Calculated properties

With Meep, on r²SCAN, we obtain for Pa4Ru7As6 (#229) a wire-grid polarisation extinction ratio for 365 nm light of 38.9 dB and a wire grid polarizer transmission (365 nm) of 64 %.

With Meep, on r²SCAN, we obtain for ε-Ti2N (#136) a wire-grid polarisation extinction ratio for 365 nm light of 24.9 dB and a wire grid polarizer transmission (365 nm) of 65 %.

Calculations on anti-CdI2-type Ti2O (#164) with Meep, on r²SCAN yield a wire-grid polarisation extinction ratio for 365 nm light of 34.1 dB and a wire grid polarizer transmission (365 nm) of 64 %.

With Meep, on r²SCAN with the gap of HSE06, we obtain for BaCoO2 (#152) a wire-grid polarisation extinction ratio for 365 nm light of 3.6 dB and a wire grid polarizer transmission (365 nm) of 87 %.

With Meep, on r²SCAN, we obtain for Sc3O (#182) a wire-grid polarisation extinction ratio for 365 nm light of 16.6 dB and a wire grid polarizer transmission (365 nm) of 63 %.

Calculations on Ni4CoO8 (#166) with Meep, on r²SCAN+U with the gap of HSE06 yield a wire-grid polarisation extinction ratio for 365 nm light of 28.1 dB and a wire grid polarizer transmission (365 nm) of 65 %.

Calculations on BaBeSi (#129) with Meep, on r²SCAN yield a wire-grid polarisation extinction ratio for 365 nm light of 31.5 dB and a wire grid polarizer transmission (365 nm) of 65 %.

With Meep, on r²SCAN+U with the gap of HSE06, we obtain for BiNiO3 (#2) a wire-grid polarisation extinction ratio for 365 nm light of 7.5 dB and a wire grid polarizer transmission (365 nm) of 79 %.

With Meep, on r²SCAN, we obtain for NaSc3Se4 (#166) a wire-grid polarisation extinction ratio for 365 nm light of 12.8 dB and a wire grid polarizer transmission (365 nm) of 74 %.